First-principles data

| crystal | space group | case | method | remark | result |
|---|---|---|---|---|---|
| monoclinic Nb3K2F9 | C2/m | - | HSE06 | - | theoretical band gap 2.23 eV |
| trigonal Pr2O2S (01-11) on a cubic Si (100) substrate | - | - | r²SCAN+rVV10 | - | shortest distance across 1.70 Å; interface dipole -2.05 eV |
| Cu4O(PO4)2 | P-1 | - | r²SCAN+U | - | energy above hull 6 meV/atom; density 4.52 g/cm³ |
| hexagonal InHf3B5 | P-6m2 | - | r²SCAN | - | net magnetic moment 0.00 μB/atom |
| ErMoO4Cl | C2/m | - | r²SCAN | - | bulk modulus 83 GPa |
| orthorhombic Ge2SeS | Pmc21 | selenium-on-sulfur antisite defect, in the growth that favours it most | r²SCAN+rVV10 with HSE06 band edges | - | formation energy with Fermi level at valence band top (charge 0) 0.07 eV |
| rhombohedral PaLi6O6 | R-3m | - | r²SCAN | - | mean Bader charge (Li) 0.89 e; mean Bader charge (Pa) 2.91 e; mean Bader charge (O) -1.37 e |
| Ba2GeTe2S2 | P21/m | - | r²SCAN+rVV10 | - | formation energy -1.53 eV/atom |
| C10H12N6O2 | P21/c | - | r²SCAN+rVV10 | - | electrons per atom (filled shells, C 2p) 2.7; band centre from the valence band top (filled shells, C 2p) -5.18 eV; electrons per atom (filled shells, H 1s) 0.6; band centre from the valence band top (filled shells, H 1s) -6.55 eV; electrons per atom (filled shells, O 2p) 5.0; band centre from the valence band top (filled shells, O 2p) -3.48 eV |
| wurtzite beryllia | - | oxygen monovacancy paired with a lithium-on-beryllium substitution | HSE06 | some electrons of Li_Be–v_O(-4) may be the host's own; Li_Be–v_O(-4) has rearranged away from the named sites; Li_Be–v_O(-4) may not be converged | net spin moment (charge -4) 1 μB |
| a-Hf21.5Zr15.5O40.9N22 | - | - | r²SCAN+rVV10 | a learned potential made the glass | density 8.156 g/cm³; Young's modulus 158.430 GPa; mean coordination of the cations 6.126; mean bond length 2.139 Å; formation energy -2.961 eV/atom |
| monoclinic lanthanum zirconate | C2/m | manganese-on-zirconium substitution | r²SCAN with HSE06 band edges | - | transition level above valence band (+2/+1) 0.79 eV; transition level below conduction band (+2/+1) 4.85 eV; transition level above valence band (+1/0) 2.59 eV; transition level below conduction band (+1/0) 3.05 eV |
| orthorhombic AgPt3La4 | Pmm2 | - | r²SCAN | - | permittivity at 633 nm (ε1) 0.41; permittivity at 633 nm (ε2) 10 |
| tetragonal Ir2ZrMg | P4/mmm | - | r²SCAN | - | volume 16.4 Å³/atom |
| LaGaAl | I41md | - | r²SCAN | - | density 5.32 g/cm³; energy above competing phases 17 meV/atom; cohesive energy 4.13 eV/atom; states at Fermi level 0.61 per eV per atom |
| SrGa2O4 | P21 | O vacancy, site 2a at 0.43 0.17 0.26, in the growth that favours it most | r²SCAN with HSE06 band edges | further charges may be stable | formation energy with Fermi level in mid gap 0.69 eV |
| monoclinic PtK3P2 | C2/c | - | r²SCAN+rVV10 | - | formation energy -0.54 eV/atom |
| hexagonal Ir6WZr | P-6m2 | - | r²SCAN | - | field gradient Vzz (Zr) -2.92 ×10²¹ V/m²; field gradient's asymmetry (Zr) 0.00; quadrupole coupling size (Zr) 12.4 MHz; highest NQR line (Zr) 3.72 MHz; field gradient Vzz (W) -5.64 ×10²¹ V/m²; field gradient's asymmetry (W) 0.00 |
| orthorhombic RuSmGe | Pnma | - | r²SCAN | - | shear modulus 51.0 GPa; Young's modulus 135 GPa; Poisson ratio 0.32; density 9.32 g/cm³; hydrostatic bulk modulus 124 GPa; universal anisotropy index 0.36 |
| monoclinic calcium pentafluoroaluminate | P21/c | negative charge carriers (e⁻) | r²SCAN + spin-orbit coupling | - | Seebeck coefficient at 300 K (doping 1e+18 per cm³) -422 μV/K; Seebeck coefficient at 300 K (doping 1e+19 per cm³) -230 μV/K; Seebeck coefficient at 300 K (doping 1e+20 per cm³) -75 μV/K |
| monoclinic NiNbZrSi2 (001) surface | C2/m | 8.2 Å film | r²SCAN-L | - | work function 3.36 eV |
| orthorhombic SnZnAuZr | Pmmm | - | r²SCAN | - | nearest neighbours (Au–Zn) 2.95 Å; nearest neighbours (Zr–Sn) 2.95 Å |
| cubic Fe4PrSb12 (110) surface | Im-3 | 2 Sb termination above Fe2Sb2 | r²SCAN | - | work function 4.60 eV |
| monoclinic Nb2ZrZnO8 | P2 | at 600 K | r²SCAN | - | lattice thermal conductivity (a) 2.2 W/(m K); lattice thermal conductivity (b) 1.5 W/(m K); lattice thermal conductivity (c) 2.7 W/(m K) |